ordered Cu2CdSnTe3.5S0.5 [Cm] by PET-OMAD-S (machine-learned potential) -> unit cell volume (32 atoms) 906.3 Å³, volume per atom 28.32 Å³
stannane (SnH4) [P-3m1] by rev-vdW-DF2 -> unit cell volume (5 atoms) 89.00 Å³
Ti6HfAl [P-6m2] by HSE06 hybrid DFT -> unit cell volume (Z = 1) 141.4 Å³
Al2S2ClBr [Cm] by rVV10 -> volume of the unit cell 300.7 Å³, number of formula units Z 2
K2CdUS4 [P2/m] by r²SCAN+rVV10 -> cell volume 201.7 Å³, number of formula units Z 1, volume per atom 25.21 Å³
NbMoW [Imma] by vdW-DF2 -> volume of the conventional unit cell (12 atoms) 221.7 Å³
CsAuCdSe2 [Cmme] by DFT (PBEsol) -> unit cell volume 597.2 Å³, number of formula units Z 4, volume per atom 29.86 Å³
In2Al2AsP3 [P3m1] by PBEsol+SOC -> unit-cell volume 187.1 Å³, number of formula units Z 1
TiIrAs [P-62m] by PET-OMat-S (machine-learned potential) -> unit cell volume 140.1 Å³, number of formula units Z 3
molybdenum diboride (MoB2) [Pmmn] by MACE-MPA-0 (machine-learned potential) -> cell volume V (6 atoms) 56.57 Å³
Sc5Rh6Ga [Immm] by r2SCAN meta-GGA -> cell volume V 382.6 Å³, number of atoms in the cell 24, volume per atom 15.94 Å³
WRe2C [P63/mmc] by r2SCAN meta-GGA -> unit cell volume (Z = 2) 102.3 Å³
Li2MgSnS4 [P2/m] by PET-OMat-S (machine-learned potential) -> volume of the conventional unit cell (8 atoms) 146.6 Å³
GeSb2Te4 [R-3m] by r2SCAN meta-GGA -> unit-cell volume (hexagonal axes, Z = 3) 627.1 Å³, volume per atom 29.86 Å³
Nb2Mo2Se5S [Pm] by PET-OMAD-S (machine-learned potential) -> unit cell volume 184.7 Å³, number of formula units Z 1
hexagonal cadmium telluride by DFT (PBE) -> unit-cell volume 143.7 Å³, number of formula units Z 2, volume per atom 35.94 Å³